Computed values

With r2SCAN meta-GGA, we obtain for Zr₂FeIn (No. 123) a ratio of absorption cross-section to particle volume for a small sphere suspended in water at wavelengths of 400 to 700 nm of 11 μm²/μm³ and a ratio of absorption cross-section to particle volume for a small sphere suspended in water at wavelengths of 700 to 1350 nm of 4.4 μm²/μm³.